DFT results

LaThB4C2 in R-3m by DFT-r2SCAN -> unit cell volume (hexagonal axes) 910.8 Å³, number of atoms in the cell 72
Ti2GaAl3 in R-3m by PET-MAD-S 1.6 (machine-learned potential) -> unit cell volume (hexagonal axes) 279.6 Å³, number of atoms in the cell 18
MgSnO2 in P4mm by PBEsol+D3 -> unit cell volume 66.22 Å³, number of formula units Z 1, volume per atom 16.55 Å³
Ag2B2SSe3 in C2 by DFT-r2SCAN -> unit cell volume 292.4 Å³, number of formula units Z 2